monoclinic zirconia, complex of Ti incorporated on the Zr sublattice and Y incorporated on the Zr sublattice
functional: hybrid DFT (HSE06)
remark: the host may rearrange around Ti_Zr–Y_Zr(+1)
net spin moment (charge +1): 2 μB

Sc3CoRh2 (P4/mmm)
functional: DFT (r2SCAN)
log moment slope with log volume: 2.35